Simulation summary

monoclinic zirconium(IV) oxide, interstitial F atom neighboring F replacing O (F(i)–F(O)) | hybrid DFT (HSE06) (remark: F_O–F_i(+2) can rearrange into a lower defect; F_O–F_i can rearrange into a lower defect; F_i(+1) can rearrange into a lower defect; F_i can rearrange into a lower defect) | association energy (energy released on pairing) for (F(O)–F(i))^+2 formed from F(O)^+1 + F(i)^+1 -0.04 eV
HfZrO4 [Pc], Al on Hf's site next to Sr on Hf's site, an ordered alloy | DFT (r2SCAN) | association energy (energy released on pairing) for (Al(Hf)–Sr(Hf))^-3 formed from Al(Hf)^-1 + Sr(Hf)^-2 0.14 eV
alpha-quartz silicon(IV) oxide, O vacancy neighboring F replacing O (VO–FO) | hybrid DFT (HSE06) | association energy (energy released on pairing) for Fermi energy at mid-gap 0.23 eV | association energy (energy released on pairing) for Fermi energy at the conduction band edge 0.17 eV
4H-SiC [P63mc], S on C's site next to interstitial O | hybrid DFT (HSE06) | association energy (energy released on pairing) for Fermi energy at mid-gap 0.21 eV | association energy (energy released on pairing) for Fermi energy at the conduction band edge 1.12 eV | association energy (energy released on pairing) for neutral defects 2.41 eV
bixbyite In2O3 [Ia-3], F on O's site next to a vacancy of In | hybrid DFT (HSE06) (remark: the host may rearrange around F_O–v_In(+2); v_In(+2) can rearrange into a lower defect; the host may rearrange around v_In(+2)) | association energy (energy released on pairing) for Fermi level at the host's own trapped hole's level 0.15 eV
beta-gallium sesquioxide [C2/m], Zr replacing Ga neighboring N replacing O (ZrGa–NO) | hybrid DFT (HSE06) | association energy (energy released on pairing) for (N(O)–Zr(Ga))^+2 formed from N(O)^+1 + Zr(Ga)^+1 -0.61 eV | association energy (energy released on pairing) for (N(O)–Zr(Ga))^+1 formed from N(O)^0 + Zr(Ga)^+1 -0.38 eV | association energy (energy released on pairing) for (N(O)–Zr(Ga))^0 formed from N(O)^-1 + Zr(Ga)^+1 0.40 eV
gallium monoarsenide, Sn replacing Ga neighboring Ga on the As site (SnGa–GaAs) | DFT (r2SCAN) (remark: Ga_As–Sn_Ga(0) can rearrange into a lower defect) | association energy (energy released on pairing) for (Ga(As)–Sn(Ga))^0 formed from Ga(As)^-1 + Sn(Ga)^+1 0.77 eV
m-hafnium(IV) oxide, Mg replacing Hf neighboring Lu replacing Hf (MgHf–LuHf) | hybrid DFT (HSE06) (remark: the host may rearrange around Lu_Hf–Mg_Hf(0); the host may rearrange around Mg_Hf(+1)) | association energy (energy released on pairing) for (Lu(Hf)–Mg(Hf))^0 formed from Lu(Hf)^-1 + Mg(Hf)^+1 0.71 eV
hexagonal lanthanum sesquioxide, N replacing O neighboring Hf replacing La (NO–HfLa) | DFT (r2SCAN) (remark: the host may rearrange around Hf_La–N_O(+6); Hf_La–N_O(+6) may not be converged; the host may rearrange around N_O(+5); N_O(+5) may not be converged) | association energy (energy released on pairing) for (Hf(La)–N(O))^+6 formed from Hf(La)^+1 + N(O)^+5 0.47 eV
ZrSiO4 [I41/amd], P on Si's site next to a vacancy of Si | hybrid DFT (HSE06) (remark: the host may rearrange around P_Si–v_Si(+2); P_Si–v_Si can rearrange into a lower defect; a lower state of P_Si–v_Si(+2) may be missing; v_Si(0) can rearrange into a lower defect; the host may rearrange around v_Si(0); v_Si can rearrange into a lower defect) | association energy (energy released on pairing) for (P(Si)–V(Si))^+2 formed from P(Si)^+1 + V(Si)^0 + h⁺ 1.06 eV
2H-MoS2 [P63/mmc], Cl on S's site next to interstitial H | DFT (r2SCAN) | association energy (energy released on pairing) for (Cl(S)–H(i))^+2 formed from Cl(S)^+1 + H(i)^+1 -0.19 eV | association energy (energy released on pairing) for (Cl(S)–H(i))^0 formed from Cl(S)^0 + H(i)^0 0.48 eV | association energy (energy released on pairing) for (Cl(S)–H(i))^-1 formed from Cl(S)^0 + H(i)^-1 0.44 eV
rutile tin(IV) oxide [P42/mnm], Zn replacing Sn neighboring Zn replacing Sn (ZnSn–ZnSn) | DFT (r2SCAN) (remark: the host may rearrange around Zn_Sn–Zn_Sn(-1)) | association energy (energy released on pairing) for (Zn(Sn)–Zn(Sn))^-1 formed from Zn(Sn)^-1 + Zn(Sn)^0 0.83 eV
alpha-quartz germanium(IV) oxide [P3121], oxygen divacancy (VO–VO) | PBE0 (remark: v_O–v_O(+2) may not be converged) | association energy (energy released on pairing) for (V(O)–V(O))^+2 formed from V(O)^0 + V(O)^+2 0.57 eV
gallium monophosphide, Zn replacing Ga neighboring O replacing P (ZnGa–OP) | hybrid DFT (HSE06) | association energy (energy released on pairing) for Fermi energy at the valence band edge 0.91 eV | association energy (energy released on pairing) for Fermi energy at mid-gap 0.91 eV | association energy (energy released on pairing) for Fermi energy at the conduction band edge -0.16 eV | association energy (energy released on pairing) for neutral defects 2.30 eV
zinc-blende ZnSe [F-43m], Li on Zn's site next to a vacancy of Zn | hybrid DFT (HSE06) (remark: Li_Zn–v_Zn can rearrange into a lower defect; the host may rearrange around v_Zn(+1)) | association energy (energy released on pairing) for (Li(Zn)–V(Zn))^0 formed from Li(Zn)^-1 + V(Zn)^+1 0.65 eV
sinoite (disilicon dinitride oxide), F replacing O neighboring Al replacing Si (FO–AlSi) | PBE0 | association energy (energy released on pairing) for (Al(Si)–F(O))^0 formed from Al(Si)^-1 + F(O)^+1 1.57 eV | association energy (energy released on pairing) for (Al(Si)–F(O))^-2 formed from Al(Si)^-1 + F(O)^-1 -0.43 eV
zinc telluride, interstitial H atom neighboring N replacing Te (H(i)–N(Te)) | hybrid DFT (HSE06) (remark: the host may rearrange around N_Te–H_i(-2)) | association energy (energy released on pairing) for Fermi energy at the conduction band edge 0.54 eV
zinc-blende Si0.5Ge0.5, interstitial F atom neighboring C replacing Si (F(i)–C(Si)), ordered mixed crystal | hybrid DFT (HSE06) (remark: C_Si–F_i(+1) can rearrange into a lower defect; C_Si(0) can rearrange into a lower defect; F_i(+1) can rearrange into a lower defect; F_i can rearrange into a lower defect) | association energy (energy released on pairing) for Fermi energy at the valence band edge 0.34 eV
tetragonal tin(II) oxide, interstitial H atom neighboring an O vacancy (H(i)–V(O)) | hybrid DFT (HSE06) (remark: the atom fills the vacancy) | association energy (energy released on pairing) for Fermi energy at the valence band edge 0.73 eV | association energy (energy released on pairing) for Fermi energy at mid-gap 1.28 eV | association energy (energy released on pairing) for Fermi energy at the conduction band edge 1.28 eV | association energy (energy released on pairing) for neutral defects 1.28 eV
aluminium nitride, B replacing Al neighboring B replacing Al (BAl–BAl) | hybrid DFT (HSE06) | association energy (energy released on pairing) for (B(Al)–B(Al))^+1 formed from B(Al)^0 + B(Al)^+1 0.68 eV | association energy (energy released on pairing) for (B(Al)–B(Al))^0 formed from B(Al)^0 + B(Al)^0 -0.11 eV